First-principles data

Calculations on cuprous hexafluoroantimonate (CuSbF6) in P-31c, #163 with r2SCAN meta-GGA yield an energy above hull of 62 meV/atom, a cohesive energy of 3.64 eV/atom, a states at Fermi level of 0.12 per eV per atom, an unenhanced Sommerfeld coefficient of 2.32 mJ/(mol K²), a density of 4.42 g/cm³ and a formation energy with spin-orbit coupling of -2.171 eV/atom. Calculations on Y6PtTe3S2 in C2/m, #12 with r2SCAN+rVV10 yield an energy above hull of 22 meV/atom, a cohesive energy of 5.61 eV/atom, a states at Fermi level of 0.33 per eV per atom, an unenhanced Sommerfeld coefficient of 9.2 mJ/(mol K²), a density of 6.30 g/cm³ and a formation energy with spin-orbit coupling of -1.789 eV/atom. Calculations on YMg2As2 in P-3m1, #164 with r2SCAN meta-GGA yield an energy above hull of 94 meV/atom, a cohesive energy of 3.69 eV/atom, a states at Fermi level of 0.29 per eV per atom, an unenhanced Sommerfeld coefficient of 3.45 mJ/(mol K²) and a density of 4.29 g/cm³. Calculations on silicon monotelluride (SiTe) in R-3m, #166 with r2SCAN+rVV10 yield an energy above hull of 132 meV/atom, a cohesive energy of 3.61 eV/atom, a states at Fermi level of 0.08 per eV per atom, an unenhanced Sommerfeld coefficient of 0.36 mJ/(mol K²), a density of 5.02 g/cm³ and a formation energy with spin-orbit coupling of 0.058 eV/atom. With r2SCAN meta-GGA, we obtain for NbCrAl in Amm2, #38 an energy above hull of 110 meV/atom, a cohesive energy of 4.66 eV/atom, a states at Fermi level of 0.46 per eV per atom, an unenhanced Sommerfeld coefficient of 3.27 mJ/(mol K²) and a density of 6.25 g/cm³. With r2SCAN+rVV10, we obtain for half-Heusler CaAuBi an energy above hull of 0.0 meV/atom, a cohesive energy of 3.65 eV/atom, a states at Fermi level of 0.09 per eV per atom, an unenhanced Sommerfeld coefficient of 0.63 mJ/(mol K²), a density of 9.15 g/cm³ and a formation energy with spin-orbit coupling of -0.782 eV/atom. Calculations on SrRu2Ga3 in Cmcm, #63 with r2SCAN meta-GGA yield an energy above hull of 0.0 meV/atom, a cohesive energy of 4.24 eV/atom, a states at Fermi level of 0.52 per eV per atom, an unenhanced Sommerfeld coefficient of 7.44 mJ/(mol K²) and a density of 7.33 g/cm³. Calculations on SrIn2Sn in P4/mmm, #123 with r2SCAN meta-GGA yield an energy above hull of 91 meV/atom, a cohesive energy of 2.86 eV/atom, a states at Fermi level of 0.52 per eV per atom, an unenhanced Sommerfeld coefficient of 4.84 mJ/(mol K²), a density of 6.41 g/cm³ and a formation energy with spin-orbit coupling of -0.397 eV/atom.